| crystal | space group | case | functional | remark | result |
|---|---|---|---|---|---|
| AgCu3O2 | R-3m | Cu on Ag's site, in the growth that favours it most | r2SCAN with HSE06 band edges | Its formation energy is below zero at every Fermi level, so either the crystal takes up this defect in bulk, or a competing phase that would limit it isn't listed | formation energy with Fermi level at valence band top (charge 0) -0.12 eV |
| Sr6ScAl(BO3)6 | R-3 | Mg on Al's site, in the growth that favours it most | r2SCAN with HSE06 band edges | further charges may be stable | formation energy with Fermi level at valence band top (charge 0) 1.10 eV; formation energy with Fermi level at valence band top (charge -1) 2.50 eV |
| Cu2Al2TeSe3 | C2 | Al on Cu's site, in the growth that favours it most | r2SCAN with HSE06 band edges | further charges may be stable | formation energy with Fermi level at valence band top (charge +2) -0.32 eV; formation energy with Fermi level at valence band top (charge 0) 2.41 eV; formation energy with Fermi level at valence band top (charge -1) 5.05 eV; formation energy with Fermi level at valence band top (charge -2) 7.08 eV |
| BaPd(SO4)2 | #12 | N-for-O substitution, Wyckoff position 8j (0.0, 0.26, 0.31), chemical potential limit giving the lowest defect formation energy | r2SCAN with HSE06 band edges | - | formation energy with Fermi level at valence band top (charge 0) 3.28 eV; formation energy with Fermi level at valence band top (charge -1) 5.79 eV |
| half-Heusler ScPdSb | F-43m | N on Sb's site, in the growth that favours it most | r2SCAN with HSE06 band edges | further charges may be stable | formation energy with Fermi level at valence band top (charge -1) 5.03 eV; formation energy with Fermi level at valence band top (charge -2) 5.25 eV |
| As2SeS2 | #14 | N-for-Se substitution, under the most favorable growth conditions for the defect | r2SCAN+rVV10 with HSE06 band edges | - | formation energy with Fermi level at valence band top (charge +1) 3.00 eV; formation energy with Fermi level at valence band top (charge 0) 3.21 eV; formation energy with Fermi level at valence band top (charge -1) 3.84 eV |
| Sr3Ga2O6 | #139 | F-for-O substitution, 8g site at (0, 0.5, 0.08), under growth conditions most favorable to the defect | r2SCAN with HSE06 band edges | - | formation energy with Fermi level at valence band top (charge +1) -1.51 eV; formation energy with Fermi level at valence band top (charge 0) 1.31 eV |
| Rb2Hg2SnTe4 | #12 | Hg monovacancy, under the most favorable growth conditions for the defect | r2SCAN+rVV10 with HSE06 band edges | further charges may be stable | formation energy with Fermi level at valence band top (charge +2) 0.91 eV; formation energy with Fermi level at valence band top (charge -2) 0.95 eV |
| Ba(PF6)F | #2 | Cl-for-F substitution, Wyckoff 2i, x = 0.28, y = 0.59, z = 0.59, growth conditions giving the defect its lowest formation energy | r2SCAN with HSE06 band edges | further charges may be stable | formation energy with Fermi level at valence band top (charge +2) -2.44 eV; formation energy with Fermi level at valence band top (charge +1) -1.00 eV |
| BeAs2 | #15 | Ge-for-As substitution, Wyckoff site 8f, x = 0.24, y = 0.31, z = 0.25, optimal growth conditions for forming this defect | r2SCAN with HSE06 band edges | - | formation energy with Fermi level at valence band top (charge 0) 1.23 eV; formation energy with Fermi level at valence band top (charge -1) 1.26 eV |
| Na4GeO4 | P-1 | Cl on O's site, site 2i at 0.35 0.85 0.93, in the growth that favours it most | r2SCAN with HSE06 band edges | - | formation energy with Fermi level at valence band top (charge +1) -1.11 eV; formation energy with Fermi level at valence band top (charge -1) 6.24 eV |
| ThCl4 | I41/amd | Cl vacancy, in the growth that favours it most | r2SCAN+rVV10 with HSE06 band edges | further charges may be stable | formation energy with Fermi level at valence band top (charge +1) -3.19 eV; formation energy with Fermi level at valence band top (charge 0) 0.89 eV |
| B1 MgSe | - | Tb-for-Mg substitution, under the most favorable growth conditions for the defect | r2SCAN with HSE06 band edges | further charges may be stable | formation energy with Fermi level at valence band top (charge +1) -1.99 eV; formation energy with Fermi level at valence band top (charge 0) 0.65 eV |
| 2H-BaNiO3 | - | O monovacancy, under the most favorable growth conditions for the defect | r2SCAN with HSE06 band edges | - | formation energy with Fermi level at valence band top (charge +2) -2.34 eV; formation energy with Fermi level at valence band top (charge +1) -1.21 eV; formation energy with Fermi level at valence band top (charge 0) 0.58 eV; formation energy with Fermi level at valence band top (charge -1) 3.04 eV |
| CuMgInTe3 | #8 | Te monovacancy, at (0.5, 0, 0.2) on Wyckoff site 2a, growth optimized to form this defect | r2SCAN+rVV10 with HSE06 band edges | further charges may be stable | formation energy with Fermi level at valence band top (charge +2) 1.89 eV; formation energy with Fermi level at valence band top (charge +1) 2.53 eV; formation energy with Fermi level at valence band top (charge 0) 2.05 eV; formation energy with Fermi level at valence band top (charge -1) 3.54 eV; formation energy with Fermi level at valence band top (charge -2) 5.31 eV |
| Ba3Sn2P4 | P21/c | Sn vacancy, site 4e at 0.35 0.62 0.41, in the growth that favours it most | r2SCAN+rVV10 with HSE06 band edges | further charges may be stable | formation energy with Fermi level at valence band top (charge -3) 5.29 eV; formation energy with Fermi level at valence band top (charge -4) 6.62 eV |
| RbH2PO3 | #14 | Ba-for-Rb substitution, Wyckoff 4e, x = 0.05, y = 0.02, z = 0.23, equilibrated with the competing phases the compound would decompose into | r2SCAN with HSE06 band edges | - | formation energy with Fermi level at valence band top (charge +1) -3.31 eV; formation energy with Fermi level at valence band top (charge 0) 1.96 eV; formation energy with Fermi level at valence band top (charge -1) 8.47 eV |
| Cs3Pr2PmS6 | C2/m | Cs vacancy, site 4g at 0 0.33 0, in the growth that favours it most | r2SCAN+rVV10 with HSE06 band edges | further charges may be stable | formation energy with Fermi level at valence band top (charge 0) 1.62 eV; formation energy with Fermi level at valence band top (charge -1) 2.03 eV |
| C13H20N2O | #2 | O monovacancy, in equilibrium with the host's decomposition products | r2SCAN+rVV10 with HSE06 band edges | further charges may be stable | formation energy with Fermi level at valence band top (charge 0) 1.77 eV; formation energy with Fermi level at valence band top (charge -1) 4.94 eV; formation energy with Fermi level at valence band top (charge -2) 10.95 eV |
| MgHgSe2 | #8 | Hg monovacancy, at (0.75, 0, 0.24) on Wyckoff site 2a, growth optimized to form this defect | r2SCAN+rVV10 with HSE06 band edges | - | formation energy with Fermi level at valence band top (charge -2) 3.28 eV |
| Ag6Mo10O33 | #2 | F-for-O substitution, chemical potentials from equilibrium with the compound's decomposition products, position 2i, (x, y, z) = (0.11, 0.67, 0.02) | r2SCAN with HSE06 band edges | further charges may be stable | formation energy with Fermi level at valence band top (charge +1) -1.05 eV; formation energy with Fermi level at valence band top (charge 0) 1.41 eV; formation energy with Fermi level at valence band top (charge -1) 4.66 eV |
| Al2TeSe2 | I41md | F on Te's site, in the growth that favours it most | r2SCAN+rVV10 with HSE06 band edges | - | formation energy with Fermi level at valence band top (charge +1) 0.65 eV; formation energy with Fermi level at valence band top (charge 0) 2.19 eV; formation energy with Fermi level at valence band top (charge -1) 4.13 eV; formation energy with Fermi level at valence band top (charge -2) 7.29 eV; formation energy with Fermi level at valence band top (charge -3) 9.88 eV |
| NaBa3TaO6 | #167 | Ta monovacancy, under the most favorable growth conditions for the defect | r2SCAN with HSE06 band edges | further charges may be stable | formation energy with Fermi level at valence band top (charge -4) 12.29 eV; formation energy with Fermi level at valence band top (charge -5) 14.67 eV |
| polar orthorhombic ZrO2 | - | Y-for-Zr substitution, under the most favorable growth conditions for the defect | r2SCAN with HSE06 band edges | - | formation energy with Fermi level at valence band top (charge +1) 1.32 eV; formation energy with Fermi level at valence band top (charge 0) 1.99 eV; formation energy with Fermi level at valence band top (charge -1) 2.73 eV |
| SrSnS3 | Pnma | F on S's site, site 4c at 0.2 0.25 0.79, in the growth that favours it most | r2SCAN with HSE06 band edges | - | formation energy with Fermi level at valence band top (charge +1) 0.14 eV; formation energy with Fermi level at valence band top (charge -1) 2.93 eV |
| skutterudite IrAs3 | - | Ir monovacancy, under the most favorable growth conditions for the defect | r2SCAN with HSE06 band edges | further charges may be stable | formation energy with Fermi level at valence band top (charge -2) 2.71 eV; formation energy with Fermi level at valence band top (charge -3) 2.88 eV |
| CsTmZnTe3 | #63 | Li-for-Zn substitution, under the most favorable growth conditions for the defect | r2SCAN+rVV10 with HSE06 band edges | - | formation energy with Fermi level at valence band top (charge +1) 1.19 eV; formation energy with Fermi level at valence band top (charge 0) 0.54 eV; formation energy with Fermi level at valence band top (charge -1) 0.58 eV |
| WMoSe4 | #187 | native Mo interstitial, under the most favorable growth conditions for the defect | r2SCAN+rVV10 with HSE06 band edges | - | formation energy with Fermi level at valence band top (charge +3) 3.13 eV; formation energy with Fermi level at valence band top (charge +1) 4.46 eV |
| CaSc2TiO6 | #146 | Sc-on-Ca antisite, under the most favorable growth conditions for the defect | r2SCAN with HSE06 band edges | further charges may be stable; Its formation energy is below zero at every Fermi level, so either the crystal takes up this defect in bulk, or a competing phase that would limit it isn't listed | formation energy with Fermi level at valence band top (charge +1) -4.26 eV |
| Rb2S2 | #189 | P-for-S substitution, Wyck. 4h, x/a = 1/3, y/b = 2/3, z/c = 0.18, growth limit with the lowest defect E_f | r2SCAN+rVV10 with HSE06 band edges | - | formation energy with Fermi level at valence band top (charge +1) 2.69 eV; formation energy with Fermi level at valence band top (charge 0) 2.80 eV; formation energy with Fermi level at valence band top (charge -1) 4.61 eV |
| Ca4PdN2 | #63 | Ca monovacancy, Wyckoff site 8f, x = 0, y = 0.26, z = 0.6, optimal growth conditions for forming this defect | r2SCAN with HSE06 band edges | further charges may be stable | formation energy with Fermi level at valence band top (charge +2) 1.78 eV; formation energy with Fermi level at valence band top (charge +1) 1.72 eV; formation energy with Fermi level at valence band top (charge 0) 2.02 eV; formation energy with Fermi level at valence band top (charge -1) 2.69 eV; formation energy with Fermi level at valence band top (charge -2) 3.90 eV |
| beta-SnSe | - | Sn monovacancy, under the most favorable growth conditions for the defect | r2SCAN+rVV10 with HSE06 band edges | By its imaginary polar vibration the perfect crystal would distort at 0 K, and these numbers are for the undistorted form | formation energy with Fermi level at valence band top (charge +1) 2.26 eV |